## tetragonal BaSc$_{2}$Bi$_{2}$S (No. 123)
r2SCAN+rVV10 results
reflectance (450 nm): 45 %
reflectance (550 nm): 44 %
reflectance (633 nm): 38 %
reflectance (650 nm): 37 %

## monoclinic In$_{3}$AsS$_{3}$ (No. 8)
MACE-MPA-0+D3(BJ) (machine-learned potential) results
lowest optical phonon at the zone centre (negative if imaginary): 35.20 cm⁻¹